Computed values

Crystal; Symmetry; Case; Theory; Result; experiment
RhCuH2; P3m1; -; r2SCAN meta-GGA; "theoretical density 8.54 g/cm^3; energy relative to the most stable decomposition products 54 meV/atom; cohesive energy of the solid 3.47 eV per atom; total DOS at the Fermi energy 0.28 per eV per atom"; -
SrCa2O2(O2); I4/mmm; -; r2SCAN meta-GGA; "theoretical density 3.90 g/cm^3; cohesive energy of the solid 5.15 eV per atom"; -
Na2CdS2; Ibam; -; r2SCAN meta-GGA; "theoretical density 3.12 g/cm^3; energy relative to the most stable decomposition products 43 meV/atom; cohesive energy of the solid 2.90 eV per atom"; -
Li2CdSiTe4; I-4; -; r2SCAN meta-GGA; "theoretical density 4.43 g/cm^3; energy relative to the most stable decomposition products -3 meV/atom"; -
2H-TaTe2; -; -; r2SCAN+rVV10; "theoretical density 8.75 g/cm^3; total DOS at the Fermi energy 0.46 per eV per atom"; TaTe2 (C2/m): density = 9.4 g/cm³
KPbNbTcO6; Ima2; -; r2SCAN+rVV10; "theoretical density 6.12 g/cm^3; energy relative to the most stable decomposition products 111 meV/atom; cohesive energy of the solid 5.55 eV per atom; total DOS at the Fermi energy 0.22 per eV per atom"; -
Ni2MnS3; P63/mmc; -; r2SCAN+rVV10; "theoretical density 5.04 g/cm^3; energy relative to the most stable decomposition products -17 meV/atom; cohesive energy of the solid 4.46 eV per atom"; -
Fe3O4; C2/m; -; r2SCAN+U; "theoretical density 5.07 g/cm^3; energy relative to the most stable decomposition products 9 meV/atom"; Fe3O4 (inverse spinel, Fd-3m): density = 5.2 g/cm³
cubic PdSe2; -; -; r2SCAN meta-GGA; "theoretical density 7.24 g/cm^3; energy relative to the most stable decomposition products 43 meV/atom; cohesive energy of the solid 3.33 eV per atom; total DOS at the Fermi energy 0.60 per eV per atom"; PdSe2 (distorted pyrite-type orthorhombic, Pbca): density = 6.77 g/cm³
CaLaMg2; P4/mmm; -; r2SCAN meta-GGA; "theoretical density 2.98 g/cm^3; energy relative to the most stable decomposition products 28 meV/atom; cohesive energy of the solid 2.45 eV per atom; total DOS at the Fermi energy 0.92 per eV per atom"; -
ScZrN2; P4/mmm; -; r2SCAN meta-GGA; "theoretical density 5.82 g/cm^3; energy relative to the most stable decomposition products -10 meV/atom; total DOS at the Fermi energy 0.21 per eV per atom"; -
HoOs2Si2; I4/mmm; -; DFT (PBE); "theoretical density 11.93 g/cm^3; energy relative to the most stable decomposition products -88 meV/atom; total DOS at the Fermi energy 0.55 per eV per atom"; -
RbNa2LuF6; P42/n; -; r2SCAN meta-GGA; "theoretical density 4.50 g/cm^3; cohesive energy of the solid 4.77 eV per atom"; -
BiAsTe2Se; R3m; -; r2SCAN+rVV10; "theoretical density 6.94 g/cm^3; energy relative to the most stable decomposition products 38 meV/atom; cohesive energy of the solid 2.82 eV per atom"; -
Fe3Co4As; Im-3m; -; DFT (PBE); "theoretical density 8.44 g/cm^3; energy relative to the most stable decomposition products 89 meV/atom; cohesive energy of the solid 4.75 eV per atom; total DOS at the Fermi energy 0.76 per eV per atom"; -
Zr2ZnGa6; Pmmm; no spin; DFT (PBE); "theoretical density 6.98 g/cm^3; cohesive energy of the solid 3.66 eV per atom; total DOS at the Fermi energy 0.36 per eV per atom"; -